Simulation summary

r2SCAN+U run on Ca2MnFeO5 (space group Pnma), at 600 K finished: lattice thermal conductivity = 2.5 W/(m K), isotopically pure lattice thermal conductivity = 2.6 W/(m K), lattice thermal conductivity in 100 nm grains = 2.3 W/(m K), lattice thermal diffusivity = 0.80 mm²/s, isochoric heat capacity = 3.16 MJ/(m³ K), heat capacity weighted anharmonic linewidth percent of frequency = 5.9
DFT (r2SCAN) run on Mg3MoO6 (space group R3) (remark: without LO-TO splitting) finished: top optical phonon = 791 cm-1
r2SCAN+U+rVV10 run on KAgCoCl6 (space group C2) finished: energy above hull = 77 meV/atom, density = 2.92 g/cm³
r2SCAN+rVV10 run on P4/nmm ZrSiS(001) on Pbcn CaNb2O6(010) finished: shortest distance across = 2.22 Å, interface dipole = 0.64 eV
hybrid DFT (HSE06) run on NiAsO2 (space group P1) finished: sizes of the largest moments within atomic spheres (Ni) = 1.65 μB
DFT (r2SCAN) run on monoclinic potassium yttrium double tungstate, for T = 300 K finished: cubic forces at classical thermal displacements percent of harmonic = 14, four phonon percent of heat carrying phonons scattering = 9, tunnelling percent of conductivity = 14
r2SCAN+rVV10 run on BaAu2SnTe4 (space group I222) finished: field gradient Vzz (Ba) = -3.17 ×10²¹ V/m², field gradient's asymmetry (Ba) = 0.81, quadrupole coupling size (Ba) = 18.1 MHz, highest NQR line (Ba) = 10.0 MHz, field gradient Vzz (Sn) = -1.12 ×10²¹ V/m², field gradient's asymmetry (Sn) = 0.88
DFT (LDA) run on Ca2SnBi (space group P4/mmm) finished: density of states within about 0.4 eV of the Fermi level = 0.467 states/eV per atom
DFT (r2SCAN) run on Ta2V4Ga3C3 (space group C2/c) finished: mean Bader basin volume (Ta) = 13.6 Å³, mean Bader basin volume (V) = 9.4 Å³, mean Bader basin volume (Ga) = 17.7 Å³, mean Bader basin volume (C) = 10.7 Å³
DFT (r2SCAN) run on SrNiC2 (space group Amm2) finished: vibrational free energy (50 K) = 72 meV/atom, vibrational free energy (100 K) = 71 meV/atom, vibrational free energy (200 K) = 60 meV/atom, vibrational free energy (298 K) = 42 meV/atom, vibrational free energy (600 K) = -50 meV/atom, vibrational free energy (1000 K) = -225 meV/atom
r2SCAN with HSE06 band edges run on SrCuInS3 (space group P21/m), substitutional Mg impurity at the Cu site (Mg_Cu) (remark: further charges may be stable) finished: unpaired electrons (charge +1) = 0.00, unpaired electrons (charge 0) = 1
DFT (r2SCAN) run on MgZn2(AsO4)2 (space group P21/c), for T = 600 K finished: cubic forces at classical thermal displacements percent of harmonic = 22, four phonon percent of heat carrying phonons scattering = 25, tunnelling percent of conductivity = 43
r2SCAN and r2SCAN+rVV10 run on C12H18 (space group P-1) finished: electronic permittivity = 2.83, ionic permittivity = 0.09, refractive index = 1.68, birefringence = 0.253, reflectance below the gap = 0.065, electronic polarisability = 20.6 Å³ per formula unit
DFT (r2SCAN) run on AuZn12Ga6 (space group R-3) finished: nearest neighbours (Au–Zn) = 2.56 Å, nearest neighbours (Zn–Ga) = 2.56 Å
r2SCAN+rVV10 run on Na4La3AcSe8 (space group R-3m) finished: mean Bader basin volume (Na) = 10.0 Å³, mean Bader basin volume (La) = 22.1 Å³, mean Bader basin volume (Ac) = 25.2 Å³, mean Bader basin volume (Se) = 40.6 Å³
DFT (r2SCAN) run on glaserite-type Na2BaMg(PO4)2 (space group P-3m1) finished: quadrupole coupling size (Ba) = 73.9 MHz, highest NQR line (Ba) = 37.0 MHz, field gradient Vzz (Mg) = 0.024 ×10²¹ V/m², field gradient's asymmetry (Mg) = 0.00, quadrupole coupling size (Mg) = 0.113 MHz, highest NQR line (Mg) = 0.034 MHz